Simulation summary

compound & symmetry & functional & result \\
\hline
AuPtSe$_3$ & C2/m & r2SCAN+rVV10 & volume of the unit cell 481.6 Å³; number of atoms in the cell 20; volume per atom 24.08 Å³ \\
orthorhombic BaSrAl$_{4}$Se$_{4}$Te$_{4}$ & C222, no. 21 & r2SCAN meta-GGA & volume of the conventional unit cell (28 atoms) 894.7 Å³; volume per atom 31.95 Å³ \\
PaInMnO$_6$ & P312 & r2SCAN+U & volume of the unit cell (Z = 1) 110.6 Å³ \\
AlGa$_3$P$_3$N & Amm2 & DFT (PBEsol) & unit cell volume 280.6 Å³; number of formula units Z 2 \\
CeRbCs$_2$I$_6$ & I4/m & r2SCAN+U & unit cell volume 1085 Å³; number of formula units Z 2 \\
alpha-Ti & P6$_3$/mmc & SevenNet-l3i5 (machine-learned potential) & unit-cell volume 34.74 Å³; number of atoms in the cell 2; volume per atom 17.37 Å³ \\
CuIrMg$_2$O$_6$ & R3 & r2SCAN meta-GGA & unit cell volume (hexagonal axes, 30 atoms) 304.8 Å³ \\
Cs2PtAuH6 & Fm-3m & SevenNet-l3i5 (machine-learned potential) & volume of the conventional unit cell (Z = 4) 804.5 Å³ \\
PbSiGe$_2$ & R3m & DFT (PBE) & cell volume V (hexagonal axes) 327.3 Å³; number of atoms in the cell 12; volume per atom 27.28 Å³ \\
ZnHg3Te4 & Amm2 & PET-OMat-S (machine-learned potential) & cell volume 560.4 Å³; number of atoms in the cell 16 \\
RhNiSe$_4$ & P2/m & r2SCAN meta-GGA & unit cell volume 113.1 Å³; number of atoms in the cell 6 \\
Sn$_3$MgSe$_4$ & Cmmm & PET-OMat-S (machine-learned potential) & unit cell volume (16 atoms) 421.4 Å³ \\